Co2La3Ge4 (C2/m, #12) / r2SCAN / unit cell volume: 388.1 Å³ / number of atoms in the cell: 18
RhRuHf2 (Fm-3m, #225) / PBEsol / unit cell volume (16 atoms): 265.4 Å³ / volume per atom: 16.59 Å³
InHgNa2 (F-43m, #216) / r2SCAN / unit cell volume (16 atoms): 380.5 Å³ / volume per atom: 23.78 Å³
VMo12Si23 (P1) / r2SCAN / unit cell volume (Z = 1): 482.4 Å³